DFT results

orthorhombic Al1 Ga1 Li1 Sc2 (space group Pmc2₁) was studied in HSE06, where its unit cell volume (Z = 2) equals 197.5 Å³ and its volume per atom equals 19.75 Å³.

Within r²SCAN+rVV10, monoclinic Hg1 Mg2 Se5 Zn2 (space group C2) is found to have a unit cell volume of 500.6 Å³ and a number of formula units Z of 2.

rhombohedral Al2 As1 P1 (space group R3m) was studied in SevenNet-0+D3(BJ) (machine-learned potential), where its unit cell volume (hexagonal axes) equals 257.7 Å³, its number of formula units Z equals 3 and its volume per atom equals 21.48 Å³.

Within revPBE, huebnerite manganese tungstate is found to have a unit cell volume (Z = 2) of 144.1 Å³ and a volume per atom of 12.01 Å³.

tetragonal Ba3 Mo1 N2 O3 (space group I4cm) was studied in r²SCAN+rVV10, where its unit cell volume (36 atoms) equals 651.2 Å³.

trigonal S3 Se2 Te1 Zn6 (space group P3m1) was studied in PBE, where its unit cell volume equals 272.4 Å³ and its number of atoms in the cell equals 12.

Within optB88-vdW, alpha-AgGaO2 (space group R-3m) is found to have a unit cell volume (hexagonal axes, Z = 3) of 150.8 Å³ and a volume per atom of 12.57 Å³.

rhombohedral Ba6 Pt2 S1 (space group R3̄) was studied in r2SCAN, where its unit cell volume (hexagonal axes, Z = 3) equals 1258 Å³.

Within LDA, Hf2SiGeO8 (space group I-4m2) is found to have a unit cell volume (24 atoms) of 261.2 Å³.

orthorhombic Hf2 La1 Na1 O6 (space group Imm2) was studied in SevenNet-0 (machine-learned potential), where its unit cell volume (20 atoms) equals 269.1 Å³.

cubic Mg6 Ni1 O8 (space group Fm3̄m) was studied in PBEsol+U, where its unit cell volume equals 575.2 Å³ and its number of formula units Z equals 4.

Within r²SCAN+U, orthorhombic Mo1 Ni2 O4 (space group Cmmm) is found to have a unit cell volume (Z = 2) of 154.6 Å³.

orthorhombic Fe1 S1 Sb1 (space group Pmn2₁) was studied in PET-OMat-S (machine-learned potential), where its unit cell volume (Z = 2) equals 103.0 Å³.

Within r²SCAN+D4, Sb2S2Se (space group R-3m) is found to have a unit cell volume (hexagonal axes, Z = 3) of 380.5 Å³.

orthorhombic Al1 Ga1 S4 Sr1 (space group I222) was studied in HSE06, where its unit cell volume equals 332.8 Å³, its number of formula units Z equals 2 and its volume per atom equals 23.77 Å³.

Within r²SCAN+rVV10, monoclinic Ag2 Ga1 Te3 (space group Cc) is found to have a unit cell volume (Z = 4) of 724.3 Å³.

Within r²SCAN+rVV10, triclinic Bi1 Hg2 I2 (space group P1̄) is found to have a unit cell volume of 360.4 Å³ and a number of atoms in the cell of 10.

triclinic C₁₄H₁₄N₄O₆ (space group P1̄) was studied in PET-OMat-S+D3(BJ) (machine-learned potential), where its unit cell volume equals 335.1 Å³ and its number of formula units Z equals 1.

Within r²SCAN+rVV10, orthorhombic As5 In1 Re3 Te1 (space group Fmm2) is found to have a unit cell volume of 1434 Å³ and a number of atoms in the cell of 80.

orthorhombic Ba2 Ir2 Zn1 (space group Immm) was studied in r2SCAN, where its unit cell volume equals 250.1 Å³ and its number of atoms in the cell equals 10.

Within r²SCAN+U, rhombohedral Bi1 In1 Mn2 O6 (space group R3) is found to have a unit cell volume (hexagonal axes, Z = 3) of 357.0 Å³ and a volume per atom of 11.90 Å³.

Sc2Ru3Cu3C2 (space group P-4m2) was studied in r2SCAN, where its unit cell volume (Z = 1) equals 129.0 Å³.

Within WC, trigonal Al1 C1 N1 Si1 (space group P3m1) is found to have a unit cell volume (Z = 1) of 41.89 Å³.

Within LDA, ZrSc2Ru3P3 (space group Amm2) is found to have a unit cell volume of 261.2 Å³ and a number of atoms in the cell of 18.

trigonal Co2 La9 Sn3 (space group P3̄m1) was studied in r2SCAN, where its unit cell volume equals 427.1 Å³ and its number of formula units Z equals 1.

Within r²SCAN+D3(BJ), trigonal Mo3 S5 Se3 Ta1 (space group P3m1) is found to have a unit cell volume of 230.6 Å³ and a number of formula units Z of 1.

Within PBE, orthorhombic Ge2 Ta1 Zr1 (space group Pmmm) is found to have a unit cell volume (4 atoms) of 72.55 Å³.

Within HISS, cubic Ag1 Ba1 Sr1 Zn1 (space group F4̄3m) is found to have a unit cell volume of 534.3 Å³, a number of formula units Z of 4 and a volume per atom of 33.40 Å³.

orthorhombic Bi1 S2 Sc4 (space group Cmcm) was studied in r2SCAN, where its unit cell volume equals 583.8 Å³ and its number of atoms in the cell equals 28.

tetragonal Al4 Cr3 (space group I4/mmm) was studied in PET-OMat-S (machine-learned potential), where its unit cell volume equals 190.1 Å³ and its number of atoms in the cell equals 14.

Within SevenNet-l3i5 (machine-learned potential), monoclinic Cl1 N1 Os2 P2 (space group Pc) is found to have a unit cell volume of 173.7 Å³, a number of formula units Z of 2 and a volume per atom of 14.47 Å³.

layered lithium cobalt oxide (space group R3̄m) was studied in r²SCAN+D4, where its unit cell volume (hexagonal axes, 12 atoms) equals 94.44 Å³.